First-principles data

Within r²SCAN, CaNi2In9 (P6/mmm) is found to have a colour CIELAB (L*) of 86, a colour CIELAB (a*) of 2, a colour CIELAB (b*) of 1 and a colour CIELAB (C*) of 2.

Within r2SCAN+rVV10, CuPtRbSe3 (P2_1/m) is found to have a colour CIELAB (L*) of 66, a colour CIELAB (a*) of 6, a colour CIELAB (b*) of 9 and a colour CIELAB (C*) of 11.

ordered Ba0.25Sr0.75Al2 (R3m) was studied in r²SCAN, where its colour CIELAB (L*) equals 81, its colour CIELAB (a*) equals 4, its colour CIELAB (b*) equals 1 and its colour CIELAB (C*) equals 4.

CuNbPd (P-6m2) was studied in r²SCAN, where its colour CIELAB (L*) equals 79, its colour CIELAB (a*) equals 0.00, its colour CIELAB (b*) equals -6 and its colour CIELAB (C*) equals 6.

Within r²SCAN, LaSb2O6 (P-31m) is found to have a colour CIELAB (L*) of 42, a colour CIELAB (a*) of 1, a colour CIELAB (b*) of -8 and a colour CIELAB (C*) of 8.

HfPTe (Immm) was studied in r²SCAN, where its colour CIELAB (L*) equals 68, its colour CIELAB (a*) equals 1, its colour CIELAB (b*) equals -1 and its colour CIELAB (C*) equals 2.

InPt2Sc4 (P6_3/mmc) was studied in r²SCAN, where its colour CIELAB (L*) equals 72, its colour CIELAB (a*) equals 5, its colour CIELAB (b*) equals 8 and its colour CIELAB (C*) equals 9.

Within r²SCAN, La3Mg4Si4 (Immm) is found to have a colour CIELAB (L*) of 73, a colour CIELAB (a*) of -2, a colour CIELAB (b*) of -4 and a colour CIELAB (C*) of 5.

Within r²SCAN, BNb10Si6 (P-31m) is found to have a colour CIELAB (L*) of 78, a colour CIELAB (a*) of 3, a colour CIELAB (b*) of 4 and a colour CIELAB (C*) of 5.

Within r²SCAN, RhY4Zn3 (P4/mmm) is found to have a colour CIELAB (L*) of 73, a colour CIELAB (a*) of 4, a colour CIELAB (b*) of 2 and a colour CIELAB (C*) of 4.

Pt3Sc2Zn2 (C2/m) was studied in r²SCAN, where its colour CIELAB (L*) equals 79, its colour CIELAB (a*) equals -1, its colour CIELAB (b*) equals 13 and its colour CIELAB (C*) equals 13.

LaNi3In6 (Pmmn) was studied in r²SCAN, where its colour CIELAB (L*) equals 78, its colour CIELAB (a*) equals 1, its colour CIELAB (b*) equals 1 and its colour CIELAB (C*) equals 1.

Within r²SCAN, MoAlB4 (Immm) is found to have a colour CIELAB (L*) of 68, a colour CIELAB (a*) of -2, a colour CIELAB (b*) of 1 and a colour CIELAB (C*) of 2.

Within r²SCAN, FeCo6 (R-3m) is found to have a colour CIELAB (L*) of 76, a colour CIELAB (a*) of 0.00, a colour CIELAB (b*) of -5 and a colour CIELAB (C*) of 5.

Ba2Pd2Sn (Fdd2) was studied in r²SCAN, where its colour CIELAB (L*) equals 76, its colour CIELAB (a*) equals 3, its colour CIELAB (b*) equals 9 and its colour CIELAB (C*) equals 9.

Ba2InNi4Sn (P-3m1) was studied in r²SCAN, where its colour CIELAB (L*) equals 76, its colour CIELAB (a*) equals -3, its colour CIELAB (b*) equals 2 and its colour CIELAB (C*) equals 3.

Within r²SCAN, CuHf2Ir (P2_1/m) is found to have a colour CIELAB (L*) of 76, a colour CIELAB (a*) of 1, a colour CIELAB (b*) of 4 and a colour CIELAB (C*) of 4.

AlCaCu (Pbcm) was studied in r²SCAN, where its colour CIELAB (L*) equals 83, its colour CIELAB (a*) equals 1, its colour CIELAB (b*) equals 3 and its colour CIELAB (C*) equals 3.

HfTi2NiIr2Al3 (Amm2) was studied in r²SCAN, where its colour CIELAB (L*) equals 78, its colour CIELAB (a*) equals 2, its colour CIELAB (b*) equals 2 and its colour CIELAB (C*) equals 3.

TiRuSi (Pnma) was studied in r²SCAN, where its colour CIELAB (L*) equals 79, its colour CIELAB (a*) equals -1, its colour CIELAB (b*) equals 0.00 and its colour CIELAB (C*) equals 1.

Ni2ScZr (Amm2) was studied in r²SCAN, where its colour CIELAB (L*) equals 79, its colour CIELAB (a*) equals 1, its colour CIELAB (b*) equals 2 and its colour CIELAB (C*) equals 2.

Within r²SCAN, Ag3Mg2S6Sn (C2/m) is found to have a colour CIELAB (L*) of 55, a colour CIELAB (a*) of -1, a colour CIELAB (b*) of -1 and a colour CIELAB (C*) of 1.

Within r²SCAN, o-B3Ni4 is found to have a colour CIELAB (L*) of 80, a colour CIELAB (a*) of 1, a colour CIELAB (b*) of 5 and a colour CIELAB (C*) of 5.

Within r²SCAN, Al3Pt2Y (C2/m) is found to have a colour CIELAB (L*) of 80, a colour CIELAB (a*) of 3, a colour CIELAB (b*) of 17 and a colour CIELAB (C*) of 17.

CaCu5-type Co5Th was studied in r²SCAN, where its colour CIELAB (L*) equals 84, its colour CIELAB (a*) equals -1, its colour CIELAB (b*) equals 3 and its colour CIELAB (C*) equals 4.

Within r²SCAN, Pd8Ga2Se (C2/m) is found to have a colour CIELAB (L*) of 77, a colour CIELAB (a*) of 0.00, a colour CIELAB (b*) of 3 and a colour CIELAB (C*) of 3.

Within r²SCAN, Al4Ca3Ga2 (C2/m) is found to have a colour CIELAB (L*) of 81, a colour CIELAB (a*) of 0.00, a colour CIELAB (b*) of 0.00 and a colour CIELAB (C*) of 0.00.

Within r2SCAN+rVV10, Pd3Sb3Sr2 (Immm) is found to have a colour CIELAB (L*) of 69, a colour CIELAB (a*) of 3, a colour CIELAB (b*) of -2 and a colour CIELAB (C*) of 4.

Within r²SCAN, MgGaAl14 (Amm2) is found to have a colour CIELAB (L*) of 98, a colour CIELAB (a*) of 0.00, a colour CIELAB (b*) of 0.00 and a colour CIELAB (C*) of 0.00.

InLa (Cmcm) was studied in r²SCAN, where its colour CIELAB (L*) equals 81, its colour CIELAB (a*) equals 0.00, its colour CIELAB (b*) equals 2 and its colour CIELAB (C*) equals 2.

Within r2SCAN+rVV10, La6NTe5 (C2/m) is found to have a colour CIELAB (L*) of 51, a colour CIELAB (a*) of -3, a colour CIELAB (b*) of -11 and a colour CIELAB (C*) of 12.

Within r²SCAN, As2PtTi2 (P6_3/mmc) is found to have a colour CIELAB (L*) of 76, a colour CIELAB (a*) of -3, a colour CIELAB (b*) of 10 and a colour CIELAB (C*) of 10.